Simulation summary

PBEsol+DMFT gives the (100) surface of YNi2Al2 (I4/mmm) (3.9 Å film) a Sommerfeld coefficient γ of 13.390 mJ/(mol K²).
r²SCAN+U gives Mn2Ag5Cl12 (C2/m, #12) an energy above the convex hull of 28 meV/atom, a DOS at the Fermi level of 0.42 per eV per atom, a band value of the electronic specific heat coefficient of 19.0 mJ/(mol K²) and a crystal density of 3.96 g cm⁻³.